Calculated properties

- CaZr2Co2 (I4/mmm): PBEsol heat of formation -0.08 eV/atom
- tetragonal Cd₂PbSeTe₂ (I4/mmm, no. 139): MACE-MPA-0 (machine-learned potential) heat of formation -0.39 eV/atom
- hexagonal Nb₄C₂PS (P6̄m2, no. 187): r²SCAN heat of formation -0.91 eV/atom
- cubic K₄HF₃ (Pm3̄m, no. 221): HSE06 heat of formation -2.15 eV/atom
- tetragonal InY₄S₃ (I4/mmm, no. 139): r²SCAN heat of formation -1.83 eV/atom
- CaCo3SiGe3O12 (R-3): r²SCAN heat of formation -1.87 eV/atom
- hexagonal InCuCa (P6̄2m, no. 189): r²SCAN heat of formation -0.33 eV/atom
- hexagonal Cs₂W₃O₁₂Te (P6₃, no. 173): r²SCAN heat of formation -2.19 eV/atom
- tetragonal VTiSi (P4/nmm, no. 129): RPA@r2SCAN heat of formation -0.63 eV/atom
- monoclinic Cu₄Ge₂SeSTe₄ (Cm, no. 8): PBEsol heat of formation -0.11 eV/atom
- V₀.₇₅Mo₂.₂₅Ge (Pm3̄n, no. 223), random mixed crystal: r²SCAN heat of formation -0.26 eV/atom
- monoclinic BaNaB₅O₉ (P2₁/c, no. 14): r²SCAN heat of formation -2.73 eV/atom
- orthorhombic Li₂GeO₃ (Cmc2₁, no. 36): vdW-DF-cx heat of formation -2.04 eV/atom
- cubic AlCr₃ (Pm3̄n, no. 223): r²SCAN heat of formation 0.01 eV/atom
- La29As24Te4Se3 (C2/m): r2SCAN+rVV10 heat of formation -1.87 eV/atom
- Sr2PI (P-3m1): r²SCAN heat of formation -1.65 eV/atom